First-principles data

r²SCAN gives orthorhombic N1 Nb3 (space group #62) a C11 of 368 GPa, a C12 of 109 GPa, a C13 of 126 GPa, a C22 of 427 GPa, a C23 of 108 GPa and a C33 of 385 GPa.
r²SCAN+U+rVV10 gives monoclinic Cl8 In2 V3 (space group #12) an E above hull of 44 meV/atom and a volumetric mass density of 3.21 g/cc.
r²SCAN gives Nb6GaGe (space group Pm-3) a bulk modulus B0 of 179 GPa.
r²SCAN predicts that orthorhombic Ir1 O4 Ru1 (space group #65) has a λ at the reflectance dip of 490 nm and a R_min at the reflectivity dip of 13 %.
r²SCAN+rVV10 predicts that Rb2HgZrCl6 (space group R-3) has a principal EFG component Vzz at the Rb site of 0.73 ×10²¹ V/m², an EFG asymmetry (Rb) of 0.00, a Rb quadrupolar coupling magnitude of 2.35 MHz, a highest-frequency Rb NQR line of 1.18 MHz, a principal EFG component Vzz at the Zr site of 0.68 ×10²¹ V/m² and an EFG asymmetry (Zr) of 0.00.
r²SCAN+SOC predicts that hexagonal Nb3 Te4 (space group #176) has an electronic density of states near the Fermi level (within about 0.4 eV) of 0.413 states/eV per atom.
r²SCAN+rVV10 predicts that monoclinic Ba1 Ge1 S2 (space group #14) (600 K) has a frequency at 50% cumulative lattice thermal conductivity of 43 cm^-1 and a frequency at 90% cumulative lattice thermal conductivity of 138 cm^-1.
r²SCAN+rVV10 gives monoclinic Br4 I2 Os1 Tl2 (space group #12) a mh at 2° to the (001) plane normal of 1.2 m₀, a hole effective mass along the b axis of 2.1 m₀ and a hole mass 2° off the a-axis of 8.0 m₀.
r²SCAN+rVV10 with HSE06 band edges predicts that BaZnO2(10-10) (P3_121) on a NaLuS2(0001) (R-3m) substrate has a valence band offset of the film with respect to the substrate of -0.62 eV and a conduction band offset of the film with respect to the substrate of 0.11 eV.
PBEsol predicts that rhombohedral Ga5 P3 Sb2 (space group #160) (under uniaxial strain of +1.6% in the [11-20] direction, other dimensions fixed) has a softest optical mode frequency at q = 0 (negative if unstable) of 36.05 cm^-1.
r²SCAN gives Mg3Hf2In3 (space group Pmmm) an imaginary dielectric function ε2 (interband only) at 3 eV of 15 and an imaginary dielectric function ε2 (interband only) at 5 eV of 11.
r²SCAN gives tetragonal Ba1 Ca1 Ru2 Si2 (space group #99) an imaginary dielectric function ε2 (interband only) at 0.5 eV of 21, an imaginary dielectric function ε2 (interband only) at 0.75 eV of 27, an imaginary dielectric function ε2 (interband only) at 1 eV of 21, an imaginary dielectric function ε2 (interband only) at 1.25 eV of 14, an imaginary dielectric function ε2 (interband only) at 1.5 eV of 16 and an imaginary dielectric function ε2 (interband only) at 2 eV of 11.
MS-PBEl gives cubic Al1 Te1 (space group #225) (-1.5% uniaxial deformation along [001]) an atomic volume of 24 A^3/atom.
r²SCAN+U gives rhombohedral Au1 Cr1 O2 (space group #166) an in-plane (ab) electron effective mass of 0.86 m₀ and an effective mass of electrons along the crystallographic c axis of 0.83 m₀.
r²SCAN with HSE06 band edges gives interstitial Al in YAlO3 (space group Pnma) (in the growth that favours it most) (remark: further charges may be stable) a ΔEf(q = +3) with the Fermi energy at the VBM of -6.00 eV, a ΔEf(q = +2) with the Fermi energy at the VBM of -1.30 eV and a ΔEf(q = +1) with the Fermi energy at the VBM of 3.59 eV.
HSE06 gives trigonal F6 Mo1 Sr1 (space group #149) (remark: doubtful) a computed largest energy gap near the Fermi level of 2.277 eV.
r²SCAN-L predicts that orthorhombic Ba2 Ca1 F6 (space group #71) has a computed lowest direct band-gap energy E_dir of 6.836 eV.
r²SCAN predicts that monoclinic Cr2 Hf4 In5 (space group #10) has a free-carrier plasma frequency of 2.83 eV, an rms Fermi velocity ⟨v_F²⟩^(1/2) of 4.27 ×10⁵ m/s, a ρ0 × λ of 29.2 ×10⁻¹⁶ Ω m², a min. plasma freq. of 1.77 eV, an ωp,max of 4.09 eV and a ρλ along the most favorable axis of 15.2 ×10⁻¹⁶ Ω m².
r²SCAN+rVV10 gives monoclinic Ba2 Ce1 Li2 Se5 (space group #12) an atomic volume of 27 A^3/atom.
r²SCAN with HSE06 band edges gives a Li_Sr center in tetragonal Ba1 F6 Sr2 (space group #139) (remark: further charges may be stable) a no. of unpaired electrons for defect charge 0 of 1 and a no. of unpaired electrons for defect charge -1 of 0.00.
r²SCAN+rVV10 predicts that orthorhombic PdSe2 has an interband absorption edge of 0.77 eV, a solar-weighted absorptance of an optically thick sample of 57 %, a daylight transmittance of a 10 nm film of 30 %, a hyperbolic window width of 0.00 eV and a mean imaginary part of the interband dielectric function from 800 to 2500 nm of 4.4.
r²SCAN+rVV10 and r²SCAN gives CuInTeS (space group Cc) a C46 of 0.1 GPa.
DD-RSH-CAM predicts that tetragonal O1 Sb2 Sr4 (space group #107) has a computed lowest direct band-gap energy E_dir of 1.943 eV.
r²SCAN+rVV10 predicts that triclinic C20H24N2O10 (space group #2) has an electron effective mass of 2.30 m₀.
r²SCAN predicts that trigonal Ag2 Tc1 Zn1 (space group #164) (remark: the magnetic order is undecided) has a net magnetic moment μ of 0.0 Bohr magnetons per atom.
r²SCAN gives PdCu3Al4 (space group P4/mmm) (remark: metallic, and in good metals electrons carry most of the heat) a B/G of 2.53, a vl of 5.88 km/s, a shear wave velocity of 2.99 km/s, an average sound speed v_avg of 3.35 km/s, a TD of 422 K and a glass limit of κ_lat of 1.2 W/mK.
PBEsol gives Ti2SiGe (space group C2/m) (+1% biaxial strain in the (100) plane, other dimensions held) an electronic density of states near the Fermi level (within about 0.2 eV) of 0.549 states/eV per atom, an energy relative to the unstrained structure of 2.363 meV/atom and a mean in-plane stress σ∥ (positive = tensile) of 2.628 GPa.
r²SCAN predicts that orthorhombic B1 Mg1 (space group #69) has a minimum B–B interatomic distance of 1.80 angstrom and a NN Mg–B separation of 2.44 angstrom.
r²SCAN with spin–orbit coupling predicts that conduction-band electrons in Ni2In-type CaH2 (space group #194) (remark: The undoped crystal's own electrons and holes change the coefficient by 10 μV/K or more up to 10¹⁸ per cm³ at 900 K, and the second set's often at heavier doping and lower temperature too. Those values hang on the gap, and on giving electrons and holes the same relaxation time. r2SCAN usually makes a gap too narrow. HSE06 gives these bands a gap of 1.50 eV) has a (S²σ/τ)_max at room temperature of 12 ×10¹⁰ W/(m K² s), a (S²σ/τ)_max at T = 600 K of 33 ×10¹⁰ W/(m K² s) and a (S²σ/τ)_max at T = 900 K of 60 ×10¹⁰ W/(m K² s).
LDA predicts that a S_I center in a sheet of Ca1 I1 Te1 Tl1 (1 in every 9 substituted) has a net spin magnetisation per cell of 1 μB and a maximum local spin moment of 0.463 μB.
r²SCAN gives orthorhombic Cd1 Rb2 S4 Sn2 (space group #45) a net magnetic moment μ of 0.0 Bohr magnetons per atom.
r²SCAN gives monoclinic Pb2 S4 Si1 (space group #14) a bulk modulus B0 of 19 GPa.